NdCo4P12 [Im-3] was studied in DFT (PBE), where its cell volume V (Z = 2) equals 477.4 Å³ and its volume per atom equals 14.04 Å³.
cubic perovskite BiBaO$_3$ was studied in DFT (PBEsol), where its cell volume V (Z = 1) equals 82.71 Å³ and its volume per atom equals 16.54 Å³.
Rb2Na12Sr3Te10 [R-3m] was studied in vdW-DF-cx, where its cell volume V (hexagonal axes, Z = 3) equals 2817 Å³.
Within DFT (PBEsol), CsRbTeCl4Br2 [I-4m2] is found to have a cell volume V of 579.6 Å³ and a number of atoms in the cell of 18.
Within DFT (PBE), AlGa$_2$P$_2$Sb [P3m1] is found to have a cell volume V (6 atoms) of 144.5 Å³ and a volume per atom of 24.09 Å³.
the scandium manganese phosphide ScMn$_3$P$_3$ [Cm] was studied in r²SCAN+rVV10, where its cell volume V equals 431.8 Å³ and its number of formula units Z equals 4.
Zr$_4$GeCdC$_2$ [P$\bar{6}$m2] was studied in r2SCAN meta-GGA, where its cell volume V equals 139.9 Å³ and its number of atoms in the cell equals 8.
GaBr2 [Cm] was studied in rev-vdW-DF2, where its cell volume V equals 393.3 Å³ and its number of atoms in the cell equals 12.
Within DFT (PBEsol), the sodium chloride NaCl is found to have a cell volume V of 175.9 Å³ and a number of formula units Z of 4.
the lanthanum palladium antimonide LaPdSb$_2$ [P4/nmm] was studied in DFT (PBEsol), where its cell volume V equals 198.7 Å³ and its number of atoms in the cell equals 8.
the hafnium iron nickel silicide HfFeNiSi$_2$ [I$\bar{4}$m2] was studied in optPBE-vdW, where its cell volume V equals 136.8 Å³ and its number of formula units Z equals 2.
Within r²SCAN+U, Co$_3$TiP$_4$O$_{16}$ [Pm] is found to have a cell volume V (24 atoms) of 272.6 Å³ and a volume per atom of 11.36 Å³.
Sn$_6$As$_2$Te$_3$ [R$\bar{3}$m] was studied in rev-vdW-DF2, where its cell volume V (hexagonal axes, Z = 3) equals 965.6 Å³ and its volume per atom equals 29.26 Å³.
V$_2$CuAl intermetallic [P2$_1$/m] was studied in r2SCAN meta-GGA, where its cell volume V equals 105.4 Å³ and its number of atoms in the cell equals 8.
PbHg3Se4 [Pmn21] was studied in SevenNet-0+D3(BJ) (machine-learned potential), where its cell volume V equals 507.0 Å³, its number of atoms in the cell equals 16 and its volume per atom equals 31.69 Å³.
Within SevenNet-0+D3(BJ) (machine-learned potential), Sn$_2$Ag$_4$SeS$_3$Te$_2$ [P1] is found to have a cell volume V of 329.0 Å³ and a number of formula units Z of 1.
Within DFT-LDA, the barium zirconium tin oxide Ba$_2$ZrSnO$_6$ [Fm$\bar{3}$m] is found to have a cell volume V of 554.4 Å³ and a number of formula units Z of 4.
In$_2$NP [P3m1] was studied in PET-MAD-S 1.6 (machine-learned potential), where its cell volume V equals 81.09 Å³, its number of formula units Z equals 1 and its volume per atom equals 20.27 Å³.
BaNCSCl [P2$_1$/m] was studied in DFT (PBEsol), where its cell volume V equals 226.3 Å³, its number of formula units Z equals 2 and its volume per atom equals 22.63 Å³.
TaMnPt$_2$ intermetallic [I4/mmm] was studied in PET-OMat-S (machine-learned potential), where its cell volume V equals 122.0 Å³ and its number of atoms in the cell equals 8.
Within optB86b-vdW, WOBr2 [C2/m] is found to have a cell volume V (Z = 4) of 346.4 Å³.
Within HISS, InGeI$_2$Br [Cm] is found to have a cell volume V of 748.1 Å³, a number of formula units Z of 4 and a volume per atom of 37.40 Å³.
Mo$_2$Cr intermetallic [P$\bar{3}$m1] was studied in r2SCAN meta-GGA, where its cell volume V (3 atoms) equals 44.34 Å³ and its volume per atom equals 14.78 Å³.
Within r²SCAN+rVV10, Cr3Si [Pm-3n] is found to have a cell volume V of 89.38 Å³ and a number of atoms in the cell of 8.
CeCu2Sn2 [I4/mmm] was studied in HSE06 hybrid DFT, where its cell volume V (10 atoms) equals 215.5 Å³.
Within vdW-DF3-opt1, the potassium indium hydride K$_2$InH$_5$ [P4/mmm] is found to have a cell volume V (Z = 1) of 136.0 Å³.
Ta3Au2 [I4/mmm] was studied in EAM (force field) (remark: doubtful: it relaxed to a cell whose proportions differ from the given one's by over 8%), where its cell volume V (10 atoms) equals 182.5 Å³.
La3PSe2 [C2/c] was studied in r²SCAN+rVV10, where its cell volume V equals 670.1 Å³, its number of atoms in the cell equals 24 and its volume per atom equals 27.92 Å³.
the lithium chromium vanadium oxide Li$_2$CrVO$_4$ [I$\bar{4}$m2] was studied in r²SCAN+U, where its cell volume V equals 138.1 Å³ and its number of formula units Z equals 2.
LiTlTiF6 [P312] was studied in r2SCAN meta-GGA, where its cell volume V equals 141.9 Å³, its number of atoms in the cell equals 9 and its volume per atom equals 15.77 Å³.
Within Stillinger-Weber (force field), ZnCdSeTe [R3m] is found to have a cell volume V (hexagonal axes) of 336.8 Å³, a number of atoms in the cell of 12 and a volume per atom of 28.06 Å³.
Within r²SCAN+rVV10, gray As [R$\bar{3}$m] is found to have a cell volume V (hexagonal axes, 6 atoms) of 131.1 Å³ and a volume per atom of 21.85 Å³.